DFT results

| crystal | space group | theory | remark | net moment [μB/formula unit] |
|---|---|---|---|---|
| I<sub>2</sub>Sc<sub>2</sub>Si | R-3m, rhombohedral | r2SCAN+D4 | - | 0.00 |
| TmCo2B2C | I4/mmm | PBEsol | another spin order may be lower | 2.19 |
| AlReSi | P4/nmm, tetragonal | r²SCAN | - | 0.00 |
| TiTe3 | P21/m | optB86b-vdW | - | 0.00 |
| Nb2O3N | Imm2 | r²SCAN | - | 0.00 |
| Al<sub>2</sub>Mn<sub>3</sub>Si<sub>4</sub> | I4/mmm, tetragonal | r2SCAN+rVV10 | the magnetic order is undecided | 1.00 |
| AlIrU | P-62m, hexagonal | HSEsol | other calculations of this phase find no net moment | 2.15 |
| CNTi<sub>2</sub> | P6<sub>3</sub>/mmc, hexagonal | r²SCAN | - | 0.00 |
| CoFe<sub>2</sub>MnNi<sub>8</sub> | P4/mmm, tetragonal | revPBE | another spin order may be lower | 15.73 |
| Na3Ru4O12 | R-3m | r²SCAN | - | 4.98 |
| AlCoNiRu | F-43m, cubic | PBEsol | another spin order may be lower | 1.87 |
| Ge<sub>2</sub>SSe | Pmc2<sub>1</sub>, orthorhombic | r2SCAN+D4 | - | 0.00 |